First-principles data

Li$_{3}$SnSb$_{3}$Te$_{7}$ (R3) | r2SCAN | total magnetic moment per formula unit: 0.00 μB
CaMnPb$_{2}$ (I4/mmm) | PBEsol (remark: not the ground state) | total magnetic moment: 3.81 μB per formula unit